First-principles data

Calculations on a-SiAlON (28.6 at.% Si, 11.7 at.% Al, 29.9 at.% O and 29.9 at.% N) with DFT-r2SCAN (remark: a learned potential made the glass) yield a static dielectric constant of 7.14.
With AM05, we obtain for BaGa<sub>2</sub>Te<sub>4</sub> (Cccm, #66) (on the lattice of SrGa2Te4) a calculated smallest direct gap of 0.525 eV.
Calculations on BiInS<sub>2</sub> (P2<sub>1</sub>/m, #11) with r²SCAN shifted to the HSE06 gap with spin–orbit coupling yield a refractive index at 589 nm (at 34° from a) of 3.74, a refractive index at 589 nm (at 49° from c) of 3.61 and a refractive index at 589 nm (along b) of 3.91.
Calculations on BaAg<sub>2</sub>SiTeSe<sub>3</sub> (P1, #1) with r²SCAN+rVV10 yield an elastic constant (C11) of 53.6 GPa, an elastic constant (C12) of 30.2 GPa, an elastic constant (C13) of 24.9 GPa, an elastic constant (C22) of 55.0 GPa, an elastic constant (C23) of 30.9 GPa and an elastic constant (C33) of 75.8 GPa.
With DFT-r2SCAN, we obtain for a Li-on-C substitution in SiC<sub>2</sub>N<sub>4</sub> (Pn-3m, #224) (1 in 16) a substitution energy of 4.6 eV.
With r²SCAN+U, we obtain for maricite-type sodium nickel phosphate an electron density of states mass of 13 m_e, an effective density of conduction states at 300 K of 1.2e+21 per cm³, a distance to the next conduction band of its spin of 0.00 eV, a hole mass of 3.9 m_e, a hole density of states mass of 7.2 m_e and an effective density of valence states at 300 K of 4.9e+20 per cm³.
Calculations on Ag<sub>2</sub>SiSe<sub>3</sub> (P2<sub>1</sub>/c, #14) with DFT-r2SCAN yield a volume of 24 Å³ per atom.
With r²SCAN+rVV10, we obtain for KGdGeS<sub>4</sub> (P2<sub>1</sub>, #4) (at 600 K) a lattice thermal conductivity (a) of 0.84 W/(m K), a lattice thermal conductivity (b) of 0.67 W/(m K) and a lattice thermal conductivity (c) of 0.40 W/(m K).
With r²SCAN+U+rVV10, we obtain for Cs<sub>3</sub>LiCr<sub>2</sub>Cl<sub>9</sub> (C2/m, #12) an electron density of states mass of 0.61 m_e, an effective density of conduction states at 300 K of 1.2e+19 per cm³, a distance to the next conduction band of its spin of 0.19 eV, a distance to the conduction bottom of the other spin of 2.26 eV, a hole mass of 3.3 m_e and a hole density of states mass of 3.8 m_e.
With DFT-r2SCAN, we obtain for Y3TaO7 (P-1) an elastic constant (C44) of 83.5 GPa, an elastic constant (C55) of 95.5 GPa, an elastic constant (C66) of 91.9 GPa, an elastic constant (C14) of 5.4 GPa, an elastic constant (C15) of -3.5 GPa and an elastic constant (C16) of 2.0 GPa.
Calculations on Li3Mg2Cu3Ge2Si (Imm2) with r²SCAN+rVV10 yield a net moment of 0.0 μB per atom.
With DFT-r2SCAN, we obtain for Zr<sub>2</sub>MnFe (P4/mmm, #123) a density of 6.86 g/cm³.
With DFT-r2SCAN, we obtain for the (110) surface of B2 TaRu (Pm-3m) (ending in TaRu over TaRu) a surface energy of 2.1 J/m².
With DFT-r2SCAN, we obtain for LuCuAsO (P4/nmm) an energy of formation of -1.8 eV per atom.
With DFT-r2SCAN, we obtain for Ni<sub>6</sub>Ir<sub>2</sub>Si (C2/m, #12) a sizes of spin moments (with spin-orbit coupling, Ni) of 0.63 μB, a sizes of spin moments (with spin-orbit coupling, Ir) of 0.29 μB and a net spin moment (with spin-orbit coupling) of 4.00 μB per formula unit.
With r²SCAN+rVV10, we obtain for Mg(0001) [P6<sub>3</sub>/mmc] with a Tb(0001) [P6<sub>3</sub>/mmc] overlayer a work of separation of 1.84 J/m², a shortest distance across of 3.17 Å and a contact potential of -0.525 eV.
Calculations on Ca<sub>2</sub>Br<sub>3</sub>Cl (C2/m, #12) with r²SCAN+rVV10 yield an energy above hull of 10 meV/atom, a cohesive energy of 4.11 eV/atom and a density of 3.18 g/cm³.
With r²SCAN with HSE06 band edges, we obtain for a ZrN/Ge(100) Schottky junction (remark: this method failed a lab check: a barrier's change between two nitrides or other such compounds on Si or Ge) an electron barrier of 0.698 eV and a hole barrier of -0.0449 eV.
With DFT-r2SCAN, we obtain for Pd<sub>6</sub>ScO<sub>8</sub> (Fm-3m, #225) a unscreened plasma energy of free electrons of 1.48 eV, a lowest plasmon of 9.23 eV, a sunlight absorbed by an opaque piece of 74 %, a daylight through a 10 nm film of 48 % and a mean interband ε2 from 800 to 2500 nm of 0.94.
Calculations on a Lu self-interstitial in fergusonite lutetium tantalate (C2/c, #15) (in the growth that favours it most) with r²SCAN with HSE06 band edges yield a formation energy with Fermi level at valence band top (charge +3) of -6.06 eV, a formation energy with Fermi level at valence band top (charge +2) of -2.27 eV, a formation energy with Fermi level at valence band top (charge +1) of 1.87 eV and a formation energy with Fermi level at valence band top (charge 0) of 6.59 eV.
Calculations on free holes in Pb<sub>3</sub>Zr<sub>2</sub>TiO<sub>9</sub> (Cm, #8) with HSE06 with spin–orbit coupling yield a Seebeck coefficient at 900 K (doping 1e+18 per cm³) of 669 μV/K, a Seebeck coefficient at 900 K (doping 1e+19 per cm³) of 472 μV/K, a Seebeck coefficient at 900 K (doping 1e+20 per cm³) of 283 μV/K and a Seebeck coefficient at 900 K (doping 1e+21 per cm³) of 124 μV/K.
With r²SCAN+rVV10 with HSE06 band edges, we obtain for a Rb vacancy defect in RbTi<sub>2</sub>Br<sub>9</sub> (P2/c, #13) (remark: further charges may be stable) a transition level above valence band (0/-1) of 0.77 eV and a transition level below conduction band (0/-1) of 1.93 eV.
With DFT-HSE06, we obtain for CdAlSbS (R3m) a calculated band gap of 1.1 eV.
With DFT-r2SCAN, we obtain for a (10-10)-oriented surface of AlZr<sub>3</sub>N<sub>2</sub> (P6<sub>3</sub>/mmc, #194) (top layer 0.5 Al (out of AlZr), then Zr (out of ZrN), N (out of ZrN), Al<sub>0.5</sub>Zr (out of AlZr) and ZrN) an outer atoms move out from slab middle (Al) of -0.51 Å.